First-principles data

monoclinic Ge$_{2}$P$_{4}$Sr$_{3}$ in P2$_{1}$/c, #14 (temp. 300 K) was studied in r2SCAN+rVV10, where its median phonon mean free path for heat conduction equals 67 nm, its median v$_{g}$ (heat carriers) equals 2.6 km s⁻¹ and its thermal-conductivity-weighted median phonon lifetime equals 21 ps.

rhombohedral Al$_{2}$B$_{2}$BaO$_{7}$ (01-12) in R32, #155 (terminated by B over O) was studied in r²SCAN, where its calculated surface band gap equals 3.59 eV.

Within r2SCAN+rVV10, tetragonal BaSrZn in P4/nmm, #129 is found to have an E_above_hull of 6 meV/atom, a cohesive energy (E$_{coh}$) of 2.08 eV atom⁻¹ and a density of 4.08 g/cm3.

monoclinic Cs$_{2}$PaSe$_{6}$Y$_{2}$ in C2/m, #12 (temp. 600 K) was studied in r2SCAN+rVV10, where its κ$_{ph}$ ∥ a equals 0.93 W m-1 K-1, its lattice thermal conductivity along the b axis equals 0.90 W m-1 K-1 and its κ$_{L}$ along c equals 0.52 W m-1 K-1.